Computed values

β-Cu3V2O8; DFT (r2SCAN); centroid of the Cu-projected phonon DOS: 202 1/cm; centroid of the V-projected phonon DOS: 402 1/cm; centroid of the O-projected phonon DOS: 440 1/cm
GaSiO3 (P-31m, no. 162); r2SCANh, of the electrons alone, at long wavelengths; birefringence Δn: 0.057; RI: 1.790
RhSbP (P21/c); HSE06+SOC; undoped Seebeck coefficient at 600 K: 252 μV/K; undoped Seebeck coefficient at 900 K: 182 μV/K
AuSc3O6 (P-1); DFT (r2SCAN); elastic modulus c11: 284 GPa; elastic modulus c12: 110 GPa; elastic modulus c13: 133 GPa; elastic modulus c22: 410 GPa; elastic modulus c23: 129 GPa; elastic modulus c33: 244 GPa
CsOsIrP2 (I-4m2, no. 119); DFT (r2SCAN); spectral extent of optical hyperbolicity: 0.35 eV; mean imaginary dielectric constant ε₂ due to interband transitions at wavelengths of 800 to 2500 nm: 3.3
Y6PdBr10 (P-1, no. 2); r2SCAN+SOC (remark: The undoped crystal's own electrons and holes change the coefficient by 10 μV/K or more up to 10¹⁹ per cm³ at 600 K and up to 10²⁰ at 900 K, and the second set's often at heavier doping and lower temperature too. Those values, of which some even have their sign reversed, hang on the gap, and on giving electrons and holes the same relaxation time. r2SCAN usually makes a gap too narrow. HSE06 gives these bands a gap of 0.72 eV); relaxation-time-normalized conductivity at 300 K (undoped, third-highest principal value): 0.00025 ×10¹⁸ per Ω m s; relaxation-time-normalized conductivity at 600 K (undoped, third-highest principal value): 0.060 ×10¹⁸ per Ω m s; relaxation-time-normalized conductivity at 900 K (undoped, third-highest principal value): 0.44 ×10¹⁸ per Ω m s
SrCd3Ti4O12 (Im-3, no. 204); DFT (r2SCAN); highest nuclear quadrupole resonance frequency of titanium: 0.571 MHz; zz component of the O electric-field-gradient tensor in its principal axis system: -2.01 ×10²¹ V/m²; ηQ(O): 0.30; unsigned quadrupole coupling constant (QCC) of O: 1.25 MHz; highest nuclear quadrupole resonance frequency of oxygen: 0.367 MHz
RaThN2 (P63/mmc); DFT (r2SCAN); computed minimum direct energy gap: 0.86 eV; computed energy gap including spin-orbit interaction: 0.64 eV